DFT results

Formula	Symmetry	System	Theory	Result
Ce2TiWN6	P21/c	-	r2SCAN	calculated least direct gap 0.21 eV; calculated band gap with spin-orbit coupling 0.19 eV
B$_3$P$_2$Sb	No. 156	(0001) biaxial strain, ε = -1.5%	r2SCAN	volume 13.4 Å³ per atom
C$_{11}$H$_9$N$_3$O$_4$	No. 11	-	r²SCAN+rVV10	electron mass (along c) 2.5 m_e; electron mass (along b) 8.6 m_e
SrVAsO$_6$	No. 149	-	HSE06	lowest optical phonon at the zone centre (negative if imaginary) -78.30 cm⁻¹